Simulation summary

With HSE03, we obtain for Cu$_4$MgP$_2$ in P4$_2$/mnm (biaxially strained by -2.4% in the (001) plane) a density of states within about 0.4 eV of the Fermi energy of 0.091 states/eV per atom, an elastic strain energy of 8.622 meV per atom and a direction-averaged in-plane stress σ$_{ip}$ (positive for tension) of -4.372 GPa.
With PBEsol, we obtain for Ba$_2$MgS$_3$ in Immm a bulk modulus B$_0$ of 49 GPa.
With GW (G0W0@r2SCAN), we obtain for β-quartz-type AlO$_4$P a theoretical lowest direct bandgap of 9.47 eV, a quasiparticle weight at the valence band maximum of 0.82 and a QP renormalization factor Z$_{CBM}$ of 0.89.
With r²SCAN, we obtain for Ba$_3$F$_2$N$_2$Sr in Cm a V$_{zz}$(Sr) of 3.76 ×10²¹ V/m², an asymmetry parameter of the electric field gradient at Sr of 0.31, a Sr quadrupolar coupling constant C$_Q$ (absolute value) of 27.7 MHz and a position of the highest-frequency peak in the strontium NQR spectrum of 4.59 MHz.
With r²SCAN, we obtain for GaAl2As3 in Cc (remark: signs depend on the cell's orientation) a piezoelectric strain constant d31 of -0.6 pC/N, a piezoelectric strain constant d32 of -0.6 pC/N, a piezoelectric strain constant d33 of 1.2 pC/N and a piezoelectric strain constant d35 of 0.0 pC/N.
Calculations on CsO$_5$SeV in P2$_1$ with r²SCAN (remark: signs depend on the cell's orientation) yield a piezoelectric tensor component e$_{34}$ of 0.03 C/m2 and a piezoelectric tensor component e$_{36}$ of 0.03 C/m2.
Calculations on Sr2RhAg3Sn4 in P-4m2 with r²SCAN yield a real part of the dielectric constant at a wavelength of 633 nm of -8.2 and an imaginary dielectric function ε$_2$(633 nm) of 8.3.
With r²SCAN, we obtain for Hf$_2$N$_4$SrZn in Cmcm an effective hole mass parallel to a of 0.45 mₑ, a c-axis hole effective mass of 1.0 mₑ and an effective hole mass parallel to b of 1.5 mₑ.
Calculations on Al$_3$Eu$_2$Ni$_2$ in C2/m with r²SCAN yield a saturation magnetization of 1.24 T and a spin polarization at E$_F$ of 33 %.
Calculations on BeO$_4$Zn$_3$ in I-42m (under 2.5 GPa) with HSE06 (remark: without LO-TO splitting) yield an ω$_{max}$(Γ) of 685 cm-1.
With r2SCAN with HSE06 band edges, we obtain for Al$_{i}$ in O$_3$W in P2$_1$/c (at the defect's most favorable μ limit) (remark: further charges may be stable) a ΔE$_f$(q = +3) with the Fermi energy at the VBM of -6.74 eV, a ΔE$_f$(q = +2) with the Fermi energy at the VBM of -3.80 eV, a ΔE$_f$(q = +1) with the Fermi energy at the VBM of -0.77 eV and a ΔE$_f$(q = 0) with the Fermi energy at the VBM of 2.30 eV.
With r²SCAN, we obtain for CdIn$_2$Na in Cmcm a V/N of 26 A^3/atom.
Calculations on AgBIr in Fdd2 with r²SCAN yield a real part of the dielectric constant at a wavelength of 633 nm of 9.3 and an imaginary dielectric function ε$_2$(633 nm) of 19.
With HSE06, we obtain for the (100) O$_3$RbV surface in Pbcm (Rb-terminated, with O beneath, from the bulk band edges) a CBM depth below vacuum of 1.5 eV.
Calculations on a hexagonal NdGa$_2$(10-11)/fcc copper(110) junction, lattice match 4 with r2SCAN+rVV10 yield an ideal work of separation (W$_{sep}$) of 2.46 J m⁻², a minimum atom–atom distance between film and substrate of 2.33 Å and a Φ(NdGa$_2$) − Φ(Cu) of -0.596 eV.
Calculations on AlIrRh$_3$Ti in P4/mmm (partner: Cu(001)) with r²SCAN yield a r²SCAN adhesion energy per unit area on copper (001) of 3.20 J m⁻² and a r2SCAN wetting ratio with Cu(001) of 0.92.
With r²SCAN, we obtain for L21 AlMnNi$_2$ a mean linear CTE at 300 K of 9.9 ppm/°C, a mean coefficient of linear thermal expansion from 300 to 1000 K of 10.8 ppm/°C, a mean linear CTE at 300 K (full QHA) of 10.3 ppm/°C, an electronic component α$_e$ of the coefficient of thermal expansion of 0.1 ppm/°C, a Grüneisen parameter γ at 300 K of 1.50 and a (∂P/∂T)_V at 300 K of 4.8 MPa/K.
Calculations on Ni$_2$S$_5$Sr$_2$Zr in C2/m with r²SCAN yield a mean net atomic charge of Sr from Bader analysis of 1.53 e, a mean net atomic charge of Ni from Bader analysis of 0.44 e, a mean net atomic charge of Zr from Bader analysis of 2.04 e and a mean net atomic charge of S from Bader analysis of -1.20 e.
With r²SCAN, we obtain for Ca$_3$Ni$_6$Zn$_2$ in Im-3m a number of 3d electrons per nickel atom in filled states of 9.0, a Ni 3d-band center vs. E$_F$ (occupied states) of -1.34 eV, a number of 3d electrons per zinc atom in filled states of 10 and a Zn 3d-band center vs. E$_F$ (occupied states) of -7.06 eV.
With LDA, we obtain for Al2NiAg3 in C2/m a theoretical band gap of 0.0 eV.
Calculations on the (100) BeCd$_4$S$_5$ surface in I-4 (S-terminated, with Cd and Cd beneath) with r²SCAN yield an energy of occupied surface states above the valence band maximum of 1.05 eV and an isotropic part of the surface stress tensor (positive for tension) of 0.3 N/m.
With r²SCAN, we obtain for AlBa$_{12}$Zn$_6$ in Im-3 a bulk modulus B$_0$ of 14 GPa.
Calculations on an anti-Ruddlesden-Popper Na$_4$OI$_2$(001)/orthorhombic La$_4$O$_4$Se$_3$(110) junction with r2SCAN+rVV10 yield an ideal work of separation (W$_{sep}$) of 0.45 J m⁻², a minimum atom–atom distance between film and substrate of 2.25 Å and an interface dipole Δ of -0.08 eV.
With r2SCAN with the coupling to phonons, we obtain for CuScSi in P-62m a r2SCAN electronic specific heat coefficient γ, including any spin-orbit correction of 1.30 mJ/(mol K²).